DFT results

SrBe2N2 [I4/mcm, No. 140] was studied in HSE06 hybrid DFT, where its electronic permittivity equals 4.49, its refractive index equals 2.12, its birefringence equals 0.015, its reflectance below the gap equals 0.129 and its electronic polarisability equals 7.60 Å³ per formula unit.
MgV4O10 [P-1, No. 2] was studied in r2SCAN+U, where its net moment equals 0.13 μB per atom.
Within r2SCAN+rVV10, cubic GeTe(100) grown on GaSb(110) is found to have a work of separation of 0.466 J/m², a shortest distance across of 2.56 Å and an interface dipole of -0.183 eV.
Within r2SCAN+rVV10, C5H8N2O [P-1, No. 2] is found to have an energy of formation of -0.23 eV per atom.
Within r2SCAN+SOC, holes in Ba5Sb2O2 [P4/mmm] (remark: The undoped crystal's own electrons and holes change the coefficient by 10 μV/K or more up to 10¹⁸ per cm³ at 600 K and up to 10¹⁹ at 900 K, and the second set's often at heavier doping and lower temperature too. Those values hang on the gap, and on giving electrons and holes the same relaxation time. r2SCAN usually makes a gap too narrow. HSE06 gives these bands a gap of 0.68 eV) is found to have a Seebeck coefficient at 900 K (doping 1e+18 per cm³) of 88 μV/K, a Seebeck coefficient at 900 K (doping 1e+19 per cm³) of 314 μV/K, a Seebeck coefficient at 900 K (doping 1e+20 per cm³) of 178 μV/K and a Seebeck coefficient at 900 K (doping 1e+21 per cm³) of 71 μV/K.
SiO2(001) [P4_12_12] grown on cubic ZnS(100) was studied in r2SCAN+rVV10, where its shortest distance across equals 1.85 Å.
A V_O^{×} center (site 4 of 4) in UPb2TeO8 [P2_1/c, No. 14] (pure-element reservoirs, 24-atom supercell) was studied in DFT (PBEsol), where its defect formation energy equals 1.50 eV.
Within r2SCAN meta-GGA, the 119Sn Mössbauer spectrum of CaMgAgSn2 [I-4m2] is found to have an isomer shift against CaSnO3 or SnO2 (Sn) of 1.87 mm/s, a quadrupole splitting (Sn) of 0.89 mm/s, a field gradient Vzz (Sn) of -9.92 ×10²¹ V/m² and a field gradient's asymmetry (Sn) of 0.70.
Tb3YN4 [Cmmm, No. 65] was studied in r2SCAN meta-GGA, where its energy of formation equals -1.94 eV per atom.
A V_O center in Ag3BiO3 [I4_1, No. 80] (on the 8b lattice site at 0.04, 0.91, 0.66) was studied in r2SCAN with HSE06 band edges (remark: further charges may be stable), where its unpaired electrons (charge +2) equals 0.00, its unpaired electrons (charge +1) equals 1, its unpaired electrons (charge 0) equals 0.00 and its unpaired electrons (charge -2) equals 0.00.
Im-3m Nb(110) on Cm AlGa3N4(010) [wurtzite (11-20)] was studied in r2SCAN+rVV10 (remark: this method failed a lab check: work of separation), where its work of separation equals 2.86 J/m².
Within HSE06 hybrid DFT, BeCP2 [I-42d, No. 122] is found to have a net moment of 0.00 μB per atom.
Within r2SCAN meta-GGA, Ba2AgAu [Amm2, No. 38] is found to have a nearest neighbours (Ag–Au) of 3.02 Å, a nearest neighbours (Ba–Ag) of 3.42 Å and a nearest neighbours (Ba–Au) of 3.46 Å.
Within r2SCAN meta-GGA, Mg4NiCu(101) surface [P4/mcc, No. 124] (slab thickness = 8.0 Å) is found to have a mean distance to the nearest neighbour of 2.518 Å, a distance between the film's outermost nuclei of 6.693 Å and a shortest distance between two atoms of 2.332 Å.
monolayer WSi2N4 on Bi(0001) was studied in r2SCAN+rVV10, where its unrelaxed work of separation equals 0.248 J/m², its spacing equals 3.544 Å, its work function of the contact equals 3.917 eV and its change of vacuum level on adding the sheet equals -0.238 eV.
Within r2SCAN meta-GGA, Y2MnIr4P3 [P-4m2, No. 115] is found to have a mean Bader basin volume (Y) of 14.0 Å³, a mean Bader basin volume (Mn) of 10.7 Å³, a mean Bader basin volume (Ir) of 19.8 Å³ and a mean Bader basin volume (P) of 14.6 Å³.
Within HSE06 hybrid DFT, C18H20CuN2O4 [P-1] is found to have a calculated least direct gap of 3.19 eV.
Sc4PTeSe2 [P2/m] was studied in r2SCAN meta-GGA, where its states at Fermi level with spin-orbit coupling equals 0.49 per eV per atom.
Within HSE06 hybrid DFT, LiNiMnO4 [Imma, No. 74] is found to have a sizes of the largest moments within atomic spheres (Mn) of 2.65 μB and a sizes of the largest moments within atomic spheres (Ni) of 0.91 μB.
Within r2SCAN meta-GGA, Ta4NiP [P4/mcc, No. 124] is found to have a rms displacement at 298 K (Ta, c) of 0.059 Å, a rms displacement at 298 K (Ta, perpendicular to c) of 0.056 Å, a rms displacement at 298 K (Ni, c) of 0.053 Å, a rms displacement at 298 K (Ni, perpendicular to c) of 0.058 Å, a rms displacement at 298 K (P, c) of 0.062 Å and a rms displacement at 298 K (P, perpendicular to c) of 0.061 Å.
Within DFT (PBEsol), HgSe [R3m, No. 160] (at the lattice parameters of CdSe) is found to have a bulk modulus of 59 GPa. Measurements on unstrained HgSe (zincblende, F-43m) find a bulk modulus of 50 GPa.
Within r2SCAN meta-GGA, Sr3NiC4 [C2/m] is found to have an elastic constant (C44) of 30.7 GPa, an elastic constant (C55) of 37.7 GPa, an elastic constant (C66) of 16.0 GPa, an elastic constant (C15) of -37.0 GPa, an elastic constant (C25) of 17.2 GPa and an elastic constant (C35) of 17.2 GPa.
Within r2SCAN with HSE06 band edges, a H_i center in monoclinic MgWO4 (remark: further charges may be stable) is found to have a zero phonon line (hole capture at charge 0) of 3.79 eV, a relaxation energy (hole capture at charge 0) of 0.91 eV, a mean phonon energy (hole capture at charge 0) of 86 meV, a lower bound on the Huang Rhys factor (hole capture at charge 0) of 10.6, a classical barrier to nonradiative capture (hole capture at charge 0) of 2.29 eV and an emission peak if radiative (hole capture at charge 0) of 2.88 eV.
Within DFT-LDA, Cs2NaFeI6 [P-3m1, No. 164] is found to have a largest spin moment on one atom of 3.409 μB, a density of states within about 0.2 eV of the Fermi level of 0.845 states/eV per atom and a spin polarisation near the Fermi level of -41.94 %.
Within r2SCAN meta-GGA, SrAg6Ga2 [P4/mmm, No. 123] is found to have a calculated band gap of 0.00 eV.
Sc3Pd2Au2 [C2/m] was studied in r2SCAN meta-GGA, where its elastic constant (C44) equals 42.5 GPa, its elastic constant (C55) equals 34.6 GPa, its elastic constant (C66) equals 51.7 GPa, its elastic constant (C15) equals -14.7 GPa, its elastic constant (C25) equals 15.6 GPa and its elastic constant (C35) equals 10.6 GPa.
A V_O^{×} center (next to 1 Sb and 2 Y) in Y2BiSbO8 [Cmmm, No. 65] (pure-element reservoirs, 24-atom supercell) was studied in DFT (PBEsol), where its defect formation energy equals 2.53 eV.
Co3Ir2 [R-3m] was studied in r2SCAN meta-GGA, where its nearest neighbours (Co–Co) equals 2.45 Å and its nearest neighbours (Co–Ir) equals 2.60 Å.
Within r2SCAN meta-GGA, CaHgSi [Cmcm] is found to have an absorption of a small sphere in water (400 to 700 nm) of 17 μm²/μm³ and an absorption of a small sphere in water (700 to 1350 nm) of 8.7 μm²/μm³.
Ir2Ni [P-3m1, No. 164] ((11-20) in-plane biaxial strain of -0.75%) was studied in PBEsol+SOC, where its density of states within about 0.2 eV of the Fermi level equals 1.299 states/eV per atom and its mean Fermi velocity equals 3.708 10⁵ m/s.
La3Ru [Pnma, No. 62] was studied in r2SCAN meta-GGA (remark: metallic, and in good metals electrons carry most of the heat), where its electronic thermal conductivity by Wiedemann Franz at 300 K equals 1.9 W/(m K), its bulk over shear modulus equals 2.88, its longitudinal sound speed equals 2.82 km/s, its transverse sound speed equals 1.38 km/s, its mean sound speed equals 1.55 km/s, its Debye temperature equals 146 K and its minimum lattice thermal conductivity equals 0.31 W/(m K).
Holes in BeSnAsP [Cc, No. 9] was studied in r2SCAN+SOC (remark: The undoped crystal's own electrons and holes change the coefficient by 10 μV/K or more up to 10¹⁸ per cm³ at 900 K, and the second set's often at heavier doping and lower temperature too. Those values hang on the gap, and on giving electrons and holes the same relaxation time. r2SCAN usually makes a gap too narrow. HSE06 gives these bands a gap of 1.34 eV), where its Seebeck coefficient at 300 K (doping 1e+18 per cm³) equals 378 μV/K, its Seebeck coefficient at 300 K (doping 1e+19 per cm³) equals 202 μV/K, its Seebeck coefficient at 300 K (doping 1e+20 per cm³) equals 96 μV/K and its Seebeck coefficient at 300 K (doping 1e+21 per cm³) equals 37 μV/K.